| Compound | Symmetry | Case | Method | Result |
|---|---|---|---|---|
| MgV4O10 | Amm2 | - | r2SCAN+U | CV,m at 50 K 40 J/(mol K); CV,m at 100 K 105 J/(mol K); CV,m at 200 K 208 J/(mol K); CV,m at 298 K 267 J/(mol K); CV,m at 600 K 336 J/(mol K); CV,m at 1000 K 358 J/(mol K) |
| Y4NiSe2S | P2/m | - | r2SCAN | energy above the convex hull 38 meV per atom; cohesive energy per atom 5.32 eV per atom; DOS(EF) 0.45 per eV per atom; γ_band 8.56 mJ/(mol K²); ρ 5.44 g/cm3 |
| Pt2CoGa | P4/mmm | - | r2SCAN | energy above the convex hull 28 meV per atom; cohesive energy per atom 5.15 eV per atom; DOS(EF) 0.27 per eV per atom; γ_band 2.56 mJ/(mol K²); ρ 15.35 g/cm3; heat of formation with spin-orbit effects included -0.394 eV per atom |
| Nb6FeRu5 | C2/m | - | r2SCAN | energy above the convex hull 65 meV per atom; cohesive energy per atom 6.44 eV per atom; DOS(EF) 0.92 per eV per atom; γ_band 26.0 mJ/(mol K²); ρ 9.92 g/cm3 |
| LaZnSb | P3m1 | - | r2SCAN+rVV10 | energy above the convex hull 123 meV per atom; cohesive energy per atom 3.81 eV per atom; DOS(EF) 0.02 per eV per atom; γ_band 0.18 mJ/(mol K²); ρ 6.89 g/cm3; heat of formation with spin-orbit effects included -0.909 eV per atom |
| InVF4 | C2/c | - | r2SCAN+U | CV,m at 50 K 37.8 J/(mol K); CV,m at 100 K 73.8 J/(mol K); CV,m at 200 K 112.2 J/(mol K); CV,m at 298 K 129.0 J/(mol K); CV,m at 600 K 144.0 J/(mol K); CV,m at 1000 K 147.6 J/(mol K) |
| CeNiP | P63/mmc | - | r2SCAN | energy above the convex hull 7 meV per atom; cohesive energy per atom 5.27 eV per atom; DOS(EF) 0.74 per eV per atom; γ_band 5.25 mJ/(mol K²); ρ 7.08 g/cm3 |
| MoNi4Pt3 | Immm | - | r2SCAN | energy above the convex hull 97 meV per atom; cohesive energy per atom 5.25 eV per atom; DOS(EF) 1.26 per eV per atom; γ_band 23.68 mJ/(mol K²); ρ 14.56 g/cm3; heat of formation with spin-orbit effects included -0.092 eV per atom |
| CdAs2 | I4122 | at p = 1.5 GPa | PBEsol | wavenumber of the lowest-lying optical phonon at the Brillouin zone centre (negative if imaginary) 48.17 cm⁻¹; mean linear thermal expansivity at room temperature 5.289 ppm/K; heat-capacity-weighted average of the mode Grüneisen parameters at room temperature 0.489; isobaric heat capacity Cp at room temperature 71.40 J/(mol K); entropy S at T = 298.15 K 119.04 J/(mol K) |
| Ba3CaSn3 | Cmcm | - | r2SCAN | energy above the convex hull 63 meV per atom; cohesive energy per atom 3.34 eV per atom; DOS(EF) 0.12 per eV per atom; γ_band 1.96 mJ/(mol K²); ρ 4.86 g/cm3; heat of formation with spin-orbit effects included -0.777 eV per atom |
| ordered AlP0.5Sb0.5 | R-3m | - | PBEsol | wavenumber of the lowest-lying optical phonon at the Brillouin zone centre (negative if imaginary) 112.5 cm⁻¹; mean linear thermal expansivity at room temperature 13.85 ppm/K; heat-capacity-weighted average of the mode Grüneisen parameters at room temperature 1.721; isobaric heat capacity Cp at room temperature 47.84 J/(mol K); entropy S at T = 298.15 K 64.78 J/(mol K) |
| Fe2SSe | P4mm | - | PBEsol+DMFT | electronic specific-heat coefficient γ 8.720 mJ/(mol K²) |
| LiAlSnS4 | Imma | - | a learned potential, harmonic, on a structure that the potential relaxed and DFT didn't | ω_upper/ω_lower of the lowest phonon gap (MLIP, 1 if none) 1; MLIP zero-point energy E_ZPE 49.0 meV per atom; vibrational entropy at 298 K from a machine-learning potential 165.2 J/(mol K) |
| Y2AuGa | P4/mmm | - | r2SCAN | energy above the convex hull 76 meV per atom; cohesive energy per atom 4.41 eV per atom; DOS(EF) 0.48 per eV per atom; γ_band 4.52 mJ/(mol K²); ρ 8.02 g/cm3; heat of formation with spin-orbit effects included -0.796 eV per atom |
| Ag4SnSe4 | Cmcm | - | r2SCAN+rVV10 | energy above the convex hull 57 meV per atom; cohesive energy per atom 3.17 eV per atom; DOS(EF) 0.01 per eV per atom; γ_band 0.18 mJ/(mol K²); ρ 6.35 g/cm3; heat of formation with spin-orbit effects included -0.172 eV per atom |
| ordered Hf0.5Ti1.5P | I4mm | - | PBEsol+DMFT | electronic specific-heat coefficient γ 4.578 mJ/(mol K²) |